crystal; symmetry; theory; result
Ag₄Co; Ibam; DFT-PBEsol; cell volume (Z = 4) 316.9 Å³
Cu₂InGa₄; C2/m; PET-MAD-S 1.6 (machine-learned potential); unit cell volume (14 atoms) 238.8 Å³